Simulation summary

Q: What does r2SCAN give for Sn2Ru (I4/mcm) (+1% biaxial strain in the (110) plane)?
A: The lowest q = 0 optical phonon frequency ν_opt (minus sign if imaginary) is 75.84 cm⁻¹.

Q: What does r2SCAN give for Zn2HgMg2Se5 (R3m)?
A: The lowest q = 0 optical phonon frequency ν_opt (minus sign if imaginary) is 20.78 cm⁻¹.

Task: estimate the GFN1-xTB (tight binding) result for Pb3CdSe2Te2 (R3m).
Answer: lowest q = 0 optical phonon frequency ν_opt (minus sign if imaginary) 47.41 cm⁻¹

Q: What does PBEsol give for Pb4HgSTe4 (R3m)?
A: The lowest q = 0 optical phonon frequency ν_opt (minus sign if imaginary) is 30.52 cm⁻¹.